Q: What does r²SCAN+rVV10 give for K2P2S6 in Immm?
A: The cell volume is 503.6 Å³ and the number of atoms in the cell is 20.

Task: estimate the r²SCAN result for intermetallic Pd2Cu3Hg2 in I4mm.
Answer: unit cell volume 209.2 Å³ and number of atoms in the cell 14